Q: What does r2SCAN give for Y₃AgAl₃Sn₂ (space group P6̄2m, hexagonal)?
A: The conventional cell volume (Z = 1) is 202.7 Å³ and the volume per atom is 22.52 Å³.

Task: estimate the PBEsol result for CaTiN₂ (space group I4̄2d, tetragonal).
Answer: unit cell volume (Z = 4) 224.7 Å³ and volume per atom 14.05 Å³

Task: estimate the r2SCAN+U result for Zn₁₁Ni₉Al₂O₂₂(OH)₂ (space group C2/m, monoclinic).
Answer: unit cell volume (Z = 2) 897.6 Å³ and volume per atom 9.350 Å³

Q: What does r2SCAN give for Sc2HfZn3 (space group P4/mmm)?
A: The unit cell volume is 109.0 Å³ and the number of formula units Z is 1.

Q: What does HSE06 give for CsAu₃S₂ (space group P3̄m1, trigonal)?
A: The unit cell volume is 197.0 Å³, the number of formula units Z is 1 and the volume per atom is 32.84 Å³.

Q: What does MACE-MPA-0 (machine-learned potential) give for HfTiW₆ (space group Cmmm, orthorhombic)?
A: The unit cell volume (16 atoms) is 266.1 Å³ and the volume per atom is 16.63 Å³.

Q: What does PBEsol give for Fe2P-type barium chloride?
A: The unit cell volume (Z = 3) is 252.5 Å³ and the volume per atom is 28.06 Å³.

Task: estimate the HSE06 result for EuPo (space group Fm-3m).
Answer: volume of the conventional unit cell (Z = 4) 312.8 Å³

Q: What does MACE-MPA-0 (machine-learned potential) give for RuCoAl2 (space group I41/amd)?
A: The conventional cell volume is 406.5 Å³ and the number of formula units Z is 8.

Q: What does r2SCAN+D3(BJ) give for YPdZn (space group P-62m)?
A: The conventional cell volume is 172.2 Å³, the number of atoms in the cell is 9 and the volume per atom is 19.14 Å³.

Task: estimate the r2SCAN result for BaLuO₆I (space group P312, trigonal).
Answer: volume of the unit cell (Z = 1) 148.8 Å³ and volume per atom 16.53 Å³

Q: What does r2SCAN+rVV10 give for AmSe₂At₂ (space group P1̄, triclinic)?
A: The unit-cell volume (10 atoms) is 360.6 Å³ and the volume per atom is 36.06 Å³.

Q: What does r2SCAN give for Cu3AsS4 (space group I-42m)?
A: The unit cell volume is 289.9 Å³ and the number of formula units Z is 2.

Q: What does OFR2 give for HfSi₃C₂Ge₂ (space group P4̄m2, tetragonal)?
A: The unit cell volume is 120.6 Å³ and the number of atoms in the cell is 8.

Q: What does r2SCAN give for Ga5Al3Sb2As6 (space group Amm2)?
A: The unit-cell volume is 776.4 Å³ and the number of atoms in the cell is 32.

Task: estimate the r2SCAN+rVV10 result for CsVF6 (space group R-3).
Answer: conventional cell volume (hexagonal axes, 24 atoms) 385.7 Å³ and volume per atom 16.07 Å³

Task: estimate the rev-vdW-DF2 result for 4Hb-TaSe2 (space group P63/mmc).
Answer: cell volume V (12 atoms) 260.3 Å³

Task: estimate the r2SCAN+rVV10 result for Hf4CO (space group R-3m).
Answer: unit-cell volume (hexagonal axes) 281.9 Å³ and number of atoms in the cell 18

Task: estimate the SG4 result for Na₂InGaTe₄ (space group Fmm2, orthorhombic).
Answer: unit-cell volume 1141 Å³ and number of formula units Z 4

Q: What does RPBE give for Rb₂ClI (space group R3̄m, rhombohedral)?
A: The unit-cell volume (hexagonal axes) is 589.2 Å³, the number of formula units Z is 3 and the volume per atom is 49.10 Å³.

Q: What does r2SCAN+D3(BJ) give for C₂H₆Se₆ (space group P2₁/c, monoclinic)?
A: The cell volume V (28 atoms) is 520.9 Å³.

Q: What does HSE06 give for BaCoIrCu (space group Cm, monoclinic) (remark: doubtful)?
A: The cell volume is 179.3 Å³ and the number of formula units Z is 2.

Q: What does r2SCAN give for Cd₃Se₂Te (space group Cmc2₁, orthorhombic)?
A: The conventional cell volume (Z = 4) is 740.8 Å³.

Q: What does r2SCAN+rVV10 give for C₆H₇BrN₂O₂ (space group Fdd2, orthorhombic)?
A: The volume of the conventional unit cell (Z = 16) is 3012 Å³.